Calculated properties

compound & method & work of separation [J/m²] & shortest distance across [Å] & interface dipole [eV] \\
\hline
tetragonal SnO2(100) covered by cubic La2O3(110) & r2SCAN+rVV10 & 0.829 & 1.97 & -2.00 \\
hexagonal MoTe2(0001) covered by trigonal AlPO4(0001) & r2SCAN+rVV10 & 0.389 & 2.83 & 0.908 \\